Calculated properties

At the HSE06 level, Li2AgPbF8 (Cmmm, #65) shows a largest unsigned sphere-projected magnetic moment among silver sites of 0.60 μB and a largest unsigned sphere-projected magnetic moment among fluorine sites of 0.11 μB.
According to HSE06, Li6ReO6 (P-1) has a largest unsigned sphere-projected magnetic moment among rhenium sites of 0.43 μB.
At the HSE06 level, Ni3Pd3S8 (R-3m) shows a largest unsigned sphere-projected magnetic moment among nickel sites of 0.98 μB, a largest unsigned sphere-projected magnetic moment among palladium sites of 0.49 μB and a largest unsigned sphere-projected magnetic moment among sulfur sites of 0.15 μB.
According to HSE06, FeSc2PuO8 (Cmmm, #65) has a largest unsigned sphere-projected magnetic moment among iron sites of 3.98 μB, a largest unsigned sphere-projected magnetic moment among plutonium sites of 1.34 μB and a largest unsigned sphere-projected magnetic moment among oxygen sites of 0.11 μB.
At the HSE06 level, Sr3CoRuO6 (C2/c, #15) shows a largest unsigned sphere-projected magnetic moment among cobalt sites of 2.63 μB, a largest unsigned sphere-projected magnetic moment among ruthenium sites of 1.15 μB and a largest unsigned sphere-projected magnetic moment among oxygen sites of 0.16 μB.
At the HSE06 level, SbCNS3F6 (P-1, #2) shows a largest unsigned sphere-projected magnetic moment among sulfur sites of 0.19 μB.
At the HSE06 level, Rb3Li2AuF9 (P-3m1) shows a largest unsigned sphere-projected magnetic moment among gold sites of 0.41 μB and a largest unsigned sphere-projected magnetic moment among fluorine sites of 0.14 μB.
According to HSE06, NiTi3Te6 (R-3, #148) has a largest unsigned sphere-projected magnetic moment among nickel sites of 1.22 μB and a largest unsigned sphere-projected magnetic moment among titanium sites of 0.78 μB.
According to HSE06, Y4IrSe3 (Cmmm, #65) has a largest unsigned sphere-projected magnetic moment among yttrium sites of 0.13 μB.
At the HSE06 level, Fe2InO4 (Cm) shows a largest unsigned sphere-projected magnetic moment among iron sites of 4.05 μB and a largest unsigned sphere-projected magnetic moment among oxygen sites of 0.20 μB.
At the HSE06 level, K3Ni2AsO6 (C2/m, #12) shows a largest unsigned sphere-projected magnetic moment among nickel sites of 1.71 μB.
At the HSE06 level, CrSbPoO6 (P-31c) shows a largest unsigned sphere-projected magnetic moment among chromium sites of 2.45 μB.
At the HSE06 level, RbK2CeI6 (R3, #146) shows a largest unsigned sphere-projected magnetic moment among cerium sites of 1.01 μB.
According to HSE06, V2O3F3 (P1, #1) has a largest unsigned sphere-projected magnetic moment among vanadium sites of 0.76 μB and a largest unsigned sphere-projected magnetic moment among oxygen sites of 0.13 μB.
At the HSE06 level, AlCrNbO6 (P4_2nm, #102) shows a largest unsigned sphere-projected magnetic moment among chromium sites of 1.73 μB.
At the HSE06 level, Eu2Fe(BO3)2 (C2/m) shows a largest unsigned sphere-projected magnetic moment among europium sites of 6.81 μB and a largest unsigned sphere-projected magnetic moment among iron sites of 3.49 μB.